{"formula": "63SiO2-19TiO2-18BaO glass (mol%)", "xc": "r2SCAN with HSE06's shift", "remark": "a learned potential made the glass", "calculated optical band gap (Tauc) [eV]": 4.602, "refractive index at 633 nm": 1.671}
{"formula": "amorphous Ge40Se39S21", "xc": "r2SCAN with HSE06's shift", "remark": "a learned potential made the glass; this method failed a lab check: Tauc gap, between like materials", "calculated optical band gap (Tauc) [eV]": 1.363}
{"formula": "22.7Al2O3-42.9HfO2-34.4ZrO2 glass (mol%)", "xc": "r2SCAN with HSE06's shift", "remark": "a learned potential made the glass", "calculated optical band gap (Tauc) [eV]": 5.45, "refractive index at 633 nm": 1.990}
{"formula": "Ge27As24Se29Te20 glass", "xc": "r2SCAN with HSE06's shift", "remark": "a learned potential made the glass; this method failed a lab check: Tauc gap, between like materials", "calculated optical band gap (Tauc) [eV]": 0.958}
{"formula": "72ZrO2-16HfO2-12SiO2 glass (mol%)", "xc": "r2SCAN with HSE06's shift", "remark": "a learned potential made the glass", "calculated optical band gap (Tauc) [eV]": 5.172, "refractive index at 633 nm": 2.109}
{"formula": "38ZrO2-9TiO2-53TeO2 glass (mol%)", "xc": "r2SCAN with HSE06's shift", "remark": "a learned potential made the glass", "calculated optical band gap (Tauc) [eV]": 3.90, "refractive index at 633 nm": 2.143}
{"formula": "As30Ge30Te28Se12 glass", "xc": "r2SCAN with HSE06's shift", "remark": "a learned potential made the glass; this method failed a lab check: Tauc gap, between like materials", "calculated optical band gap (Tauc) [eV]": 0.676}
{"formula": "64.3ZrO2-19Y2O3-16.7HfO2 glass (mol%)", "xc": "r2SCAN with HSE06's shift", "remark": "a learned potential made the glass", "calculated optical band gap (Tauc) [eV]": 5.081, "refractive index at 633 nm": 2.124}
{"formula": "59SiO2-24ZrO2-17GeO2 glass (mol%)", "xc": "r2SCAN with HSE06's shift", "remark": "a learned potential made the glass", "calculated optical band gap (Tauc) [eV]": 5.95, "refractive index at 633 nm": 1.630}
{"formula": "75.6HfO2-11.1Ta2O5-13.3SiO2 glass (mol%)", "xc": "r2SCAN with HSE06's shift", "remark": "a learned potential made the glass", "calculated optical band gap (Tauc) [eV]": 5.138, "refractive index at 633 nm": 2.000}
{"formula": "82.4SiO2-17.6Y2O3 glass (mol%)", "xc": "r2SCAN with HSE06's shift", "remark": "a learned potential made the glass", "calculated optical band gap (Tauc) [eV]": 6.690, "refractive index at 633 nm": 1.635}
{"formula": "P13S63Se24 glass", "xc": "r2SCAN with HSE06's shift", "remark": "a learned potential made the glass; this method failed a lab check: Tauc gap, between like materials", "calculated optical band gap (Tauc) [eV]": 2.045}
{"formula": "amorphous Zr62Nb31Zn7 oxide", "xc": "r2SCAN with HSE06's shift", "remark": "a learned potential made the glass", "calculated optical band gap (Tauc) [eV]": 4.363, "refractive index at 633 nm": 2.211}
{"formula": "amorphous Si53Al24B18Zr5 oxynitride with 22% N", "xc": "r2SCAN with HSE06's shift", "remark": "a learned potential made the glass", "calculated optical band gap (Tauc) [eV]": 5.304, "refractive index at 633 nm": 1.657}
{"formula": "amorphous Zr75Lu16Y9 oxide", "xc": "r2SCAN with HSE06's shift", "remark": "a learned potential made the glass", "calculated optical band gap (Tauc) [eV]": 5.075, "refractive index at 633 nm": 2.152}
{"formula": "80.2SiO2-19.8B2O3 glass (mol%)", "xc": "r2SCAN with HSE06's shift", "remark": "a learned potential made the glass", "calculated optical band gap (Tauc) [eV]": 8.303, "refractive index at 633 nm": 1.458}